Computed values

When gallium phosphide (GaP) is calculated with DFT-PBE, the unit cell volume is 167.9 Å³ and the number of atoms in the cell is 8.

When cubic MgRuIrGa (F-43m) is calculated with PET-OMat-S (machine-learned potential), the unit cell volume is 231.1 Å³ and the number of atoms in the cell is 16.